| compound | space group | theory | remark | result |
|---|---|---|---|---|
| tetragonal AlGaO$_6$W | P$\bar{4}$2$_1$m, #113 | PBE | - | unit cell volume (18 atoms) 185.7 Å³; volume per atom 10.32 Å³ |
| Al5PAs4 | R3m | GFN1-xTB (tight binding) | - | unit cell volume (hexagonal axes, 30 atoms) 647.6 Å³ |
| orthorhombic CaCo$_3$O$_4$ | Pmn2$_1$, #31 | r2SCAN+U | - | unit cell volume 209.4 Å³; number of formula units Z 2 |
| CaAl2Se4 | I-4 | SOGGA | doubtful: it relaxed to a cell whose proportions differ from the given one's by over 8% | unit cell volume 346.1 Å³; number of atoms in the cell 14 |
| Zr3Ag4Zn2 | Cccm | r²SCAN | - | unit cell volume (Z = 4) 644.4 Å³ |
| BeZnGe2N4 | I-4 | PBEsol | doubtful: it relaxed to a cell whose proportions differ from the given one's by over 8% | unit cell volume 164.9 Å³; number of atoms in the cell 16; volume per atom 10.30 Å³ |
| rhombohedral La$_2$NiTe | R$\bar{3}$m, #166 | r2SCAN+rVV10 | - | unit cell volume (hexagonal axes, Z = 3) 353.0 Å³ |
| cubic PoY | Fm$\bar{3}$m, #225 | r2SCAN+SOC | - | unit cell volume (8 atoms) 254.3 Å³; volume per atom 31.79 Å³ |
| rhombohedral AlBaPdSr | R3m, #160 | PET-OMat-S (machine-learned potential) | - | unit cell volume (hexagonal axes, Z = 3) 445.9 Å³ |
| tetragonal Co$_2$GeNi$_2$Si | P4mm, #99 | r²SCAN | - | unit cell volume 69.36 Å³; number of formula units Z 1; volume per atom 11.56 Å³ |
| hexagonal Al$_3$Ni$_2$PtTh$_3$ | P$\bar{6}$2m, #189 | r²SCAN | - | unit cell volume 179.7 Å³; number of atoms in the cell 9 |
| SiO2 | I-42d | Tersoff (force field) | - | unit cell volume 191.3 Å³; number of formula units Z 4 |
| rhombohedral C$_3$Ge$_3$Sn$_4$ | R3m, #160 | r²SCAN | - | unit cell volume (hexagonal axes, Z = 3) 578.1 Å³; volume per atom 19.27 Å³ |
| orthorhombic Mg$_2$S$_4$Sn | Cmc2$_1$, #36 | HSE06 | - | unit cell volume (28 atoms) 567.2 Å³; volume per atom 20.26 Å³ |
| orthorhombic CaGeO$_4$Pb | Fdd2, #43 | optB86b-vdW | - | unit cell volume (56 atoms) 844.0 Å³; volume per atom 15.07 Å³ |
| monoclinic Cd$_2$Mg$_2$S$_2$SeTe | Pm, #6 | HSE06 | - | unit cell volume (8 atoms) 218.2 Å³ |
| orthorhombic Cl$_2$SiSr$_3$ | Immm, #71 | LDA | - | unit cell volume (Z = 2) 341.2 Å³ |
| monoclinic H$_6$OsZn$_2$ | P2$_1$/c, #14 | r²SCAN | - | unit cell volume 156.4 Å³; number of atoms in the cell 18 |
| CsRhAuAs | P4/nmm | r²SCAN | - | unit cell volume (Z = 2) 212.2 Å³ |
| cubic InNiSb | F$\bar{4}$3m, #216 | r²SCAN | - | unit cell volume 240.7 Å³; number of atoms in the cell 12 |
| monoclinic S$_4$Se$_6$Sn$_3$Ti$_2$ | Cm, #8 | vdW-DF-cx | - | unit cell volume 711.5 Å³; number of atoms in the cell 30 |
| rhombohedral Al$_3$InPSb$_3$ | R3m, #160 | mBEEF | - | unit cell volume (hexagonal axes) 675.7 Å³; number of formula units Z 3 |
| MgCu4As2 | P42/mnm | PBEsol | - | unit cell volume (Z = 2) 203.8 Å³ |
| chalcopyrite As$_2$MnSn | - | r²SCAN | - | unit cell volume 421.8 Å³; number of formula units Z 4 |
| orthorhombic GeMoRuSi | Pmm2, #25 | PET-OMat-S (machine-learned potential) | - | unit cell volume (12 atoms) 168.6 Å³; volume per atom 14.05 Å³ |
| tetragonal Cs$_2$F$_6$PbSn | P4/mmm, #123 | SevenNet-0 (machine-learned potential) | - | unit cell volume 228.8 Å³; number of formula units Z 1 |
| tetragonal In$_2$MoO$_6$ | P4$_1$, #76 | r²SCAN | - | unit cell volume (72 atoms) 897.1 Å³ |
| monoclinic CaCdO$_7$V$_2$ | C2, #5 | r²SCAN | - | unit cell volume (22 atoms) 316.2 Å³ |
| rhombohedral SSe$_2$Sn$_5$Te$_2$ | R3m, #160 | PBEsol | - | unit cell volume (hexagonal axes) 826.2 Å³; number of formula units Z 3 |
| KSnFBr2 | P21/m | rVV10 | - | unit cell volume (10 atoms) 275.1 Å³ |
| rhombohedral N$_7$Ru$_3$Ti$_2$Zr$_2$ | R3m, #160 | PET-OMat-S (machine-learned potential) | - | unit cell volume (hexagonal axes) 435.9 Å³; number of formula units Z 3 |
| 2H-molybdenum ditelluride | P6$_3$/mmc, #194 | rVV10 | - | unit cell volume 159.4 Å³; number of formula units Z 2 |